Calculated properties

According to PBE+U, PbMn3SnO9 (Cc) has a cell volume (Z = 4) of 767.8 Å³.
According to LDA, chalcopyrite LiGaTe2 has a cell volume of 459.2 Å³, a number of atoms in the cell of 16 and a volume per atom of 28.70 Å³.
At the r2SCAN+rVV10 level, Rb2LiRuBr6 (C2/m) shows a cell volume (Z = 2) of 577.0 Å³.
According to r²SCAN, CdIn2P3H3Se (Cmc21) has a cell volume of 870.4 Å³, a number of formula units Z of 4 and a volume per atom of 21.76 Å³.
According to r2SCAN+U, Ba8Co7O21 (Cc) has a cell volume of 2043 Å³ and a number of atoms in the cell of 144.
According to SevenNet-l3i5 (machine-learned potential), BeAg2I3Br (Cm) has a cell volume of 496.4 Å³ and a number of atoms in the cell of 14.
At the GGA-PBEsol level, ZrVSiGe (Pmm2) shows a cell volume of 128.0 Å³ and a number of formula units Z of 2.
At the MACE-MPA-0 (machine-learned potential) level, CsSnFBr2 (P21/m) shows a cell volume (Z = 2) of 333.9 Å³.
At the r²SCAN level, Zr8Co3Pd (C222) shows a cell volume of 455.0 Å³ and a number of formula units Z of 2.
According to LDA, D019 MoIr3 has a cell volume (Z = 2) of 111.9 Å³.
At the r2SCAN+rVV10 level, AlGeS3 (R-3) shows a cell volume (hexagonal axes, 30 atoms) of 594.3 Å³ and a volume per atom of 19.81 Å³.
According to r²SCAN, Hf2Zr2Pt3Au (Amm2) has a cell volume of 305.3 Å³, a number of atoms in the cell of 16 and a volume per atom of 19.08 Å³.